Simulation summary

- Zr12C6As2PSe3 in P-62m: DFT (PBEsol) conventional cell volume (24 atoms) 381.3 Å³, volume per atom 15.89 Å³
- gold tin telluride AuSn2Te in R3m: r²SCAN+rVV10 conventional cell volume (hexagonal axes, 12 atoms) 315.1 Å³, volume per atom 26.26 Å³